Compound	Symmetry	Method	Result
Cs3SrHg2F9	P-3m1	r²SCAN	mean electron effective mass 0.55 m_e
Ag2(HF)2(HF2)F2	C2/c	r²SCAN	electron density of states mass 8.8 m_e; effective density of conduction states at 300 K 6.6e+20 per cm³; distance to the next conduction band of its spin 0.00 eV; distance to the conduction bottom of the other spin 3.15 eV; hole mass 9.0 m_e; hole density of states mass 8.0 m_e
I41/amd Zr9S2(001) on Fm-3m Li3Sb(100)	-	r²SCAN+rVV10	shortest distance across 2.77 Å; interface dipole 2.11 eV
Mg2InY3Zn3	Amm2	r²SCAN+rVV10	density of states within about 0.4 eV of the Fermi level 0.578 states/eV per atom